DFT results

[r²SCAN] TlAuI2 in I41/amd: unit-cell volume = 619.8 Å³, number of atoms in the cell = 16